[PET-MAD-S 1.6 (machine-learned potential)] Cd2Hg2ZnSe5 (I-4m2): cell volume = 557.8 Å³, number of formula units Z = 2, volume per atom = 27.89 Å³
[revPBE] layered hexagonal ScN: volume of the conventional unit cell (4 atoms) = 55.16 Å³
[PBE] In4Ga3P2As5 (R3m): unit cell volume (hexagonal axes, Z = 3) = 1102 Å³
[PBEsol] MgZrCoIn (F-43m): unit cell volume (Z = 4) = 266.2 Å³
[PBE] CsTl4Cl5 (I4/m): unit-cell volume = 734.0 Å³, number of atoms in the cell = 20
[PBEsol] Lu2Ru3Fe3Si4 (#10): unit-cell volume = 172.5 Å³, number of atoms in the cell = 12, volume per atom = 14.38 Å³
[vdW-DF-cx] Ni3Zn3Sn2 (Pmm2): cell volume V = 116.7 Å³, number of formula units Z = 1
[PET-OMat-S (machine-learned potential)] HgTe (F-43m): unit cell volume (Z = 4) = 296.6 Å³
[TPSS] wurtzite ZnSe (P63mc): unit cell volume (Z = 2) = 93.25 Å³
[MS0] Na2MgZrS4 (#10): unit cell volume (8 atoms) = 160.2 Å³
[Stillinger-Weber (force field)] HgZn4S3Te2 (#160): volume of the unit cell (hexagonal axes) = 718.8 Å³, number of atoms in the cell = 30
[WC] Cs2ScCl5 (#123): cell volume V = 274.1 Å³, number of formula units Z = 1
[MACE-MPA-0 (machine-learned potential)] NaAsF6 (#225): unit-cell volume (32 atoms) = 557.0 Å³
[r2SCAN] SrZnSnS4 (I-4): volume of the unit cell = 359.1 Å³, number of formula units Z = 2
[r2SCAN] SrAg4P2 (#166): cell volume V (hexagonal axes, Z = 3) = 417.2 Å³
[r2SCAN] YbOs2P2 (#139): cell volume V (Z = 2) = 157.2 Å³